Ge2Bi2S2Te3 (space group R3m)
functional: rev-vdW-DF2
volume of the conventional unit cell (hexagonal axes): 800.2 Å³
number of atoms in the cell: 27
volume per atom: 29.64 Å³

GaB7N6P2 (space group No. 8)
functional: PBE+D3(BJ)
volume of the conventional unit cell (32 atoms): 340.6 Å³

CaFe4Sb12 (space group No. 204)
functional: r2SCAN
volume of the conventional unit cell: 778.6 Å³
number of atoms in the cell: 34

Fe5CoPt4 (space group No. 65)
functional: EAM (force field)
volume of the conventional unit cell: 249.1 Å³
number of atoms in the cell: 20